[r²SCAN+rVV10] Tl₂MgCl₂F₂ (I4/mmm, no. 139): enthalpy of formation = -2.2 eV per atom